{"formula": "ST12 Si", "xc": "r2SCAN meta-GGA", "unit cell volume (12 atoms) [Å³]": 220.4, "volume per atom [Å³]": 18.36}
{"formula": "Ba2 Br5 Rb1", "sg": "I4/mcm, #140", "xc": "GGA-PBE", "unit cell volume [Å³]": 1231, "number of atoms in the cell": 32}